Calculated properties

r²SCAN run on Zn5Pt6Mn (Cmmm, no. 65) finished: density of states at the Fermi level = 0.24 per eV per atom